Computed values

crystal & space group & case & functional & RPA decomposition energy per H$_2$ released [eV per molecule] \\
\hline
Sr$_2$PtH$_6$ & #139 & reaction: release_H2 & the RPA on a reaction (on r2SCAN's orbitals) & 0.15 \\
LaAlH6 & R-3m & - & the RPA on a reaction (on r2SCAN's orbitals) & 0.41 \\